BeB2C2 (Pmmn, #59); hybrid DFT (HSE06); magnetic moment per formula unit: 0.00 μB
Co3NiCu2 (C2/m, #12); DFT-LDA (remark: another spin order may be lower); magnetic moment: 4.88 μB/formula unit
KNa2AsO4 (I-42m, #121); DFT (r2SCAN); total magnetic moment per formula unit: 0.00 μB
NaCl-type vanadium monohydride; DFT (r2SCAN); total spin moment: 0.13 μB/formula unit